Simulation summary

tetragonal AuAlBi (P4/nmm, #129); r2SCAN meta-GGA; Au 5d contribution to N(EF) in states per eV per Au atom 0.096; Al 3p contribution to N(EF) in states per eV per Al atom 0.24; Bi 6s contribution to N(EF) in states per eV per Bi atom 0.022; Bi 6p contribution to N(EF) in states per eV per Bi atom 0.41
monoclinic Ba3Cu4Si4 (C2/m, #12); r2SCAN meta-GGA; Ba 5d contribution to N(EF) in states per eV per Ba atom 0.57; Cu 3d contribution to N(EF) in states per eV per Cu atom 0.16; Si 3p contribution to N(EF) in states per eV per Si atom 0.77
hexagonal Pa2ZnAl3 (P6_3/mmc, #194); r2SCAN meta-GGA; Pa 6d contribution to N(EF) in states per eV per Pa atom 0.53; Pa 5f contribution to N(EF) in states per eV per Pa atom 1.46; Zn 3d contribution to N(EF) in states per eV per Zn atom 0.019; Al 3p contribution to N(EF) in states per eV per Al atom 0.18
orthorhombic Y6Cu5Ga (Cmmm, #65); r2SCAN meta-GGA; Y 4d contribution to N(EF) in states per eV per Y atom 0.65; Cu 3d contribution to N(EF) in states per eV per Cu atom 0.080; Ga 4s contribution to N(EF) in states per eV per Ga atom 0.018; Ga 4p contribution to N(EF) in states per eV per Ga atom 0.51
monoclinic Rb2TlTeS (P2_1/m, #11); r2SCAN+rVV10; Tl 6s contribution to N(EF) in states per eV per Tl atom 0.15; Tl 6p contribution to N(EF) in states per eV per Tl atom 0.063; Te 5s contribution to N(EF) in states per eV per Te atom 0.014; Te 5p contribution to N(EF) in states per eV per Te atom 0.25; S 3p contribution to N(EF) in states per eV per S atom 0.092
trigonal Ta10Ge6B (P-31m, #162); r2SCAN meta-GGA; Ta 5d contribution to N(EF) in states per eV per Ta atom 0.52; Ge 4s contribution to N(EF) in states per eV per Ge atom 0.013; Ge 4p contribution to N(EF) in states per eV per Ge atom 0.086; B 2p contribution to N(EF) in states per eV per B atom 0.063
Ta6IrSn (Pm-3); r2SCAN meta-GGA; Ta 5d contribution to N(EF) in states per eV per Ta atom 0.90; Ir 5d contribution to N(EF) in states per eV per Ir atom 0.37; Sn 5s contribution to N(EF) in states per eV per Sn atom 0.043; Sn 5p contribution to N(EF) in states per eV per Sn atom 0.18
tetragonal VNiGa2 (P4/mmm, #123); r2SCAN meta-GGA; V 3d contribution to N(EF) in states per eV per V atom 0.55; Ni 3d contribution to N(EF) in states per eV per Ni atom 0.38; Ga 4s contribution to N(EF) in states per eV per Ga atom 0.014; Ga 4p contribution to N(EF) in states per eV per Ga atom 0.16
cubic Sc2RuAu (Fm-3m, #225); r2SCAN meta-GGA; Sc 3d contribution to N(EF) in states per eV per Sc atom 0.45; Ru 4d contribution to N(EF) in states per eV per Ru atom 0.46; Au 5d contribution to N(EF) in states per eV per Au atom 0.14
monoclinic Ag5Zn2Ga5 (C2/m, #12); r2SCAN meta-GGA; Ag 4d contribution to N(EF) in states per eV per Ag atom 0.051; Zn 3d contribution to N(EF) in states per eV per Zn atom 0.009; Ga 4s contribution to N(EF) in states per eV per Ga atom 0.076; Ga 4p contribution to N(EF) in states per eV per Ga atom 0.36
tetragonal La2CoZnC (P4/mmm, #123); r2SCAN meta-GGA; La 5d contribution to N(EF) in states per eV per La atom 0.79; La 4f contribution to N(EF) in states per eV per La atom 0.099; Co 3d contribution to N(EF) in states per eV per Co atom 0.55; Zn 3d contribution to N(EF) in states per eV per Zn atom 0.012; C 2p contribution to N(EF) in states per eV per C atom 0.14
rhombohedral PdPtCu2 (R3m, #160); r2SCAN meta-GGA; Pd 4d contribution to N(EF) in states per eV per Pd atom 0.60; Pt 5d contribution to N(EF) in states per eV per Pt atom 0.46; Cu 3d contribution to N(EF) in states per eV per Cu atom 0.11
monoclinic V5Mn (C2/m, #12); r2SCAN meta-GGA; V 3d contribution to N(EF) in states per eV per V atom 0.93; Mn 3d contribution to N(EF) in states per eV per Mn atom 0.60
tetragonal Zr8Pd3Au (P4/mmm, #123); r2SCAN meta-GGA; Zr 4d contribution to N(EF) in states per eV per Zr atom 0.61; Pd 4d contribution to N(EF) in states per eV per Pd atom 0.26; Au 5d contribution to N(EF) in states per eV per Au atom 0.086
monoclinic Sr2Au6InAl (C2/m, #12); r2SCAN meta-GGA; Sr 4d contribution to N(EF) in states per eV per Sr atom 0.44; Au 5d contribution to N(EF) in states per eV per Au atom 0.095; In 5s contribution to N(EF) in states per eV per In atom 0.058; In 5p contribution to N(EF) in states per eV per In atom 0.83; Al 3p contribution to N(EF) in states per eV per Al atom 0.69
UBC (Cmcm); r2SCAN meta-GGA; U 6d contribution to N(EF) in states per eV per U atom 0.20; U 5f contribution to N(EF) in states per eV per U atom 1.85; B 2p contribution to N(EF) in states per eV per B atom 0.060; C 2p contribution to N(EF) in states per eV per C atom 0.035